TlCuZrS₃ (Cmcm), n-type carriers; HSE06 + SOC; Seebeck coefficient at 900 K and a carrier concentration of 1e+18 cm⁻³ -732 μV K⁻¹; Seebeck coefficient at 900 K and a carrier concentration of 1e+19 cm⁻³ -534 μV K⁻¹; Seebeck coefficient at 900 K and a carrier concentration of 1e+20 cm⁻³ -337 μV K⁻¹; Seebeck coefficient at 900 K and a carrier concentration of 1e+21 cm⁻³ -147 μV K⁻¹
La2Si3O9 (P63/m), electrons; HSE06 + SOC; Seebeck coefficient at 900 K and a carrier concentration of 1e+18 cm⁻³ -704 μV K⁻¹; Seebeck coefficient at 900 K and a carrier concentration of 1e+19 cm⁻³ -505 μV K⁻¹; Seebeck coefficient at 900 K and a carrier concentration of 1e+20 cm⁻³ -309 μV K⁻¹; Seebeck coefficient at 900 K and a carrier concentration of 1e+21 cm⁻³ -125 μV K⁻¹
BS₂F₃ (C2/c), n-type carriers; r2SCAN + SOC; Seebeck coefficient at 900 K and a carrier concentration of 1e+18 cm⁻³ -795 μV K⁻¹; Seebeck coefficient at 900 K and a carrier concentration of 1e+19 cm⁻³ -596 μV K⁻¹; Seebeck coefficient at 900 K and a carrier concentration of 1e+20 cm⁻³ -398 μV K⁻¹; Seebeck coefficient at 900 K and a carrier concentration of 1e+21 cm⁻³ -201 μV K⁻¹
In₂AlAsSe₃ (Cm), p-type carriers; HSE06 + SOC; Seebeck coefficient at 900 K and a carrier concentration of 1e+18 cm⁻³ 679 μV K⁻¹; Seebeck coefficient at 900 K and a carrier concentration of 1e+19 cm⁻³ 482 μV K⁻¹; Seebeck coefficient at 900 K and a carrier concentration of 1e+20 cm⁻³ 284 μV K⁻¹; Seebeck coefficient at 900 K and a carrier concentration of 1e+21 cm⁻³ 93 μV K⁻¹
BaLaAgSeS₂ (Cmcm), n-type carriers; HSE06 + SOC; Seebeck coefficient at 900 K and a carrier concentration of 1e+18 cm⁻³ -616 μV K⁻¹; Seebeck coefficient at 900 K and a carrier concentration of 1e+19 cm⁻³ -418 μV K⁻¹; Seebeck coefficient at 900 K and a carrier concentration of 1e+20 cm⁻³ -226 μV K⁻¹; Seebeck coefficient at 900 K and a carrier concentration of 1e+21 cm⁻³ -75 μV K⁻¹
LaP₇ (P2₁/c), p-type carriers; r2SCAN + SOC (remark: The undoped crystal's own electrons and holes change the coefficient by 10 μV/K or more up to 10¹⁹ per cm³ at 900 K, and the second set's often at heavier doping and lower temperature too. Those values hang on the gap, and on giving electrons and holes the same relaxation time. r2SCAN usually makes a gap too narrow. HSE06 gives these bands a gap of 1.43 eV); Seebeck coefficient at 900 K and a carrier concentration of 1e+18 cm⁻³ 134 μV K⁻¹; Seebeck coefficient at 900 K and a carrier concentration of 1e+19 cm⁻³ 542 μV K⁻¹; Seebeck coefficient at 900 K and a carrier concentration of 1e+20 cm⁻³ 361 μV K⁻¹; Seebeck coefficient at 900 K and a carrier concentration of 1e+21 cm⁻³ 164 μV K⁻¹
RbCaAs (P4/nmm), p-type carriers; r2SCAN + SOC; Seebeck coefficient at 900 K and a carrier concentration of 1e+18 cm⁻³ 863 μV K⁻¹; Seebeck coefficient at 900 K and a carrier concentration of 1e+19 cm⁻³ 665 μV K⁻¹; Seebeck coefficient at 900 K and a carrier concentration of 1e+20 cm⁻³ 467 μV K⁻¹; Seebeck coefficient at 900 K and a carrier concentration of 1e+21 cm⁻³ 270 μV K⁻¹
MgScO(BO₃) (Pnma), p-type carriers; HSE06 + SOC; Seebeck coefficient at 900 K and a carrier concentration of 1e+18 cm⁻³ 805 μV K⁻¹; Seebeck coefficient at 900 K and a carrier concentration of 1e+19 cm⁻³ 606 μV K⁻¹; Seebeck coefficient at 900 K and a carrier concentration of 1e+20 cm⁻³ 408 μV K⁻¹; Seebeck coefficient at 900 K and a carrier concentration of 1e+21 cm⁻³ 212 μV K⁻¹